Hf0.58Al0.42O0.716N0.716 glass was studied in DFT (r2SCAN) (remark: a learned potential made the glass), where its total dielectric constant (electronic + ionic) equals 18.770.
Within HSE06 with spin-orbit coupling where it matters, over all directions, strontium gallate (SrGa2O4) (space group P2_1/c, No. 14) is found to have a me* of 0.39 m_e.
Sr2Ag4Zn3Sn (space group P-4m2, No. 115) was studied in DFT (r2SCAN), where its nearest-neighbour Ag–Zn distance equals 2.58 Å, its nearest-neighbour Ag–Sn distance equals 2.77 Å and its nearest-neighbour Sr–Ag distance equals 3.40 Å.
Ti2MnPd9 (space group P4/mmm, No. 123) was studied in DFT (r2SCAN), where its Fermi-level DOS projected onto Ti 3d orbitals (per eV per Ti atom) equals 0.41, its Fermi-level DOS projected onto Mn 3d orbitals (per eV per Mn atom) equals 0.16 and its Fermi-level DOS projected onto Pd 4d orbitals (per eV per Pd atom) equals 0.34.
Tl2AuSn3S8 (space group R3m, No. 160) was studied in hybrid DFT (HSE06), where its calculated energy gap for one spin direction equals 1.78 eV.
In3GaP3As (space group Cm, No. 8) (on the lattice of In3GaP3Sb) was studied in DFT (PBEsol), where its lowest optical phonon frequency at Γ (imaginary shown as negative) equals 51.68 cm^-1.
ScIrSb (space group Pnma, No. 62) was studied in DFT (r2SCAN), where its principal EFG component Vzz at the Sc site equals -0.28 ×10²¹ V/m², its EFG asymmetry (Sc) equals 0.25, its Sc quadrupolar coupling magnitude equals 1.50 MHz, its frequency of the uppermost Sc NQR line equals 0.320 MHz, its principal EFG component Vzz at the Sb site equals 8.66 ×10²¹ V/m² and its EFG asymmetry (Sb) equals 0.31.
Y2PtAl (space group Amm2, No. 38) was studied in DFT (r2SCAN), where its calculated electronic band gap equals 0.0 eV.
Rb2Cu(CO3)2 (space group Fdd2, No. 43) was studied in r²SCAN+U, where its energy above the hull (EAH) equals 0.0 meV/atom and its density equals 3.46 g cm⁻³.
C30H14CuF8O4 (space group P-1, No. 2) was studied in r²SCAN+rVV10, where its O 2p PDOS per atom integrated over occupied states equals 4.7, its VBM-referenced center of mass of the occupied O 2p partial DOS equals -4.45 eV, its F 2p PDOS per atom integrated over occupied states equals 5.2 and its VBM-referenced center of mass of the occupied F 2p partial DOS equals -6.27 eV.
Within r²SCAN+rVV10, Cs3NdHo2Se6 (space group C2/m, No. 12) is found to have an average volume per atom of 32 Å³ per atom.
A vacant Ba site in Ruddlesden-Popper Ba2ZrO4 was studied in r²SCAN with HSE06 band edges (remark: further charges may be stable), where its ZPL of the conduction-band-to-defect transition (initial charge state -1) equals 3.54 eV, its relaxation energy for electron capture in charge state -1 equals 1.30 eV, its ⟨ħω⟩ (e⁻ capture, initial q = -1) equals 45 meV, its lower bound on the Huang–Rhys factor S for electron capture in charge state -1 equals 29.1, its classical barrier for nonradiative electron capture in the -1 charge state equals 0.97 eV and its luminescence band maximum for radiative capture of an electron by the defect with charge -1 equals 2.24 eV.
MnV2O4 (space group P2_1/c, No. 14) was studied in r²SCAN+U shifted to the HSE06 gap, where its n (λ = 589 nm, E at 30° to a) equals 2.28, its nb(589 nm) equals 2.35 and its n (λ = 589 nm, E at 16° to c) equals 2.45.
Ti0.8Al0.2O1.63N0.18 on a GaN substrate was studied in r²SCAN with hybrid band edges (remark: a learned potential made the glass), where its hole injection barrier equals 0.468 eV.
Sc2Mn2Ga2C (space group C2/m, No. 12) (at 20 GPa) was studied in DFT (PBEsol), where its a-axis length equals 10.05 Å, its b equals 3.134 Å, its lattice constant c equals 6.684 Å, its density equals 6.574 g cm⁻³, its mean nearest-neighbor separation equals 2.069 Å and its shortest Mn–neighbor distance in the first coordination shell equals 1.779 Å.
Within r²SCAN+U, Mg2FeAsO6 (space group R3, No. 146) is found to have a nearest-neighbour As–O distance of 1.81 Å, a nearest-neighbour Fe–O distance of 1.94 Å and a nearest-neighbour Mg–O distance of 2.02 Å.
Within r²SCAN+rVV10 with HSE06 band edges, HfSSe on MoS2 (remark: this method failed a lab check: barrier for holes) is found to have an Ev(MoS2) - Ev(HfSSe) of -0.041 eV.
Within r²SCAN+rVV10, LaPoI (space group Pmmn) is found to have a ΔHf of -1.6 eV atom⁻¹.
Within DFT (r2SCAN), ScZr2NiCu2Ga3 (space group Amm2, No. 38) is found to have a ΔHf of -0.6 eV atom⁻¹.
Within DFT (r2SCAN), Na4PbGe2S6 (space group C2, No. 5) is found to have a vibrational contribution to the free energy at 50 K of 32 meV/atom, a vibrational contribution to the free energy at 100 K of 28 meV/atom, a vibrational contribution to the free energy at 298 K of -22 meV/atom, a vibrational contribution to the free energy at 600 K of -157 meV/atom and a vibrational contribution to the free energy at 1000 K of -395 meV/atom.
Within MS-PBEl, lithium metathioborate (LiBS2) (space group I-42d, No. 122) (remark: doubtful: it includes the strain energy of another functional's geometry) is found to have a ΔHf of -0.8 eV atom⁻¹.
Y3Mg4 (space group I4/mmm, No. 139) was studied in DFT (r2SCAN), where its Y 4d PDOS per atom integrated over occupied states equals 2.4 and its occupied Y 4d band centre relative to EF equals -0.94 eV.
Within r²SCAN+U shifted to the HSE06 gap, Mg6ZnCoO8 (space group P4/mmm, No. 123) is found to have a long-wavelength limit of the optical refractive index n∞ of 1.80, a clamped-ion dielectric permittivity ε(∞) of 3.23, an index of refraction at 589 nm of 1.82, a static electronic birefringence of 0.004, a double refraction for 589 nm light of 0.005 and a νd of 47.
CaZn17Al (space group R3m, No. 160) was studied in DFT (r2SCAN), where its absorption cross section per particle volume (C_abs/V) for a small sphere immersed in water, 400 to 700 nm equals 7.6 μm²/μm³ and its absorption cross section per particle volume (C_abs/V) for a small sphere immersed in water, 700 to 1350 nm equals 2.4 μm²/μm³.
BaCoRhAs2 (space group I-4m2, No. 119) was studied in DFT (r2SCAN), where its modulus of elasticity in shear equals 35.6 GPa, its E equals 91.6 GPa, its Poisson ratio equals 0.29, its density equals 7.11 g cm⁻³, its bulk modulus of elasticity equals 71.6 GPa and its universal anisotropy factor AU equals 0.43.
MgAg6Zn12 (space group R-3m, No. 166) was studied in DFT (r2SCAN), where its R at λ = 450 nm equals 76 %, its R at λ = 550 nm equals 71 %, its R at λ = 633 nm equals 70 % and its R at λ = 650 nm equals 70 %.
Within hybrid DFT (HSE06), GaBP2 (space group P3m1) (-1.5% biaxial strain in the (0001) plane) is found to have a lowest optical phonon frequency at Γ (imaginary shown as negative) of 72.05 cm^-1.
Within DFT (r2SCAN), Rh6NiAl5 (010) (space group Cmmm, No. 65) (12.6 Å film) (remark: doubtful: it includes the strain energy of another functional's geometry) is found to have a surface energy of 2.2 J/m^2.
Within r²SCAN+rVV10, cubic Al(100) deposited on triclinic HfZrO4(110) [baddeleyite (110)], fit 4 (remark: this method failed a lab check: work of separation) is found to have a work of separation (WoS) of 1.26 J/m^2.
Within r²SCAN+U, BiFeO4 (space group P2/c, No. 13) is found to have a ferromagnetic stabilization energy relative to the lowest competing magnetic order of -64 meV per magnetic atom.
Ca4AuCu (space group I422, No. 97) was studied in hybrid DFT (HSE06), where its calculated electronic band gap equals 0.0 eV.
Within DFT (r2SCAN), BiCuW2O8 (space group P-1, No. 2) is found to have an energy above the hull (EAH) of 28 meV/atom, a cohesive energy of the solid of 5.62 eV atom⁻¹, a density of 7.98 g cm⁻³ and a DFT+SOC formation energy of -1.831 eV atom⁻¹.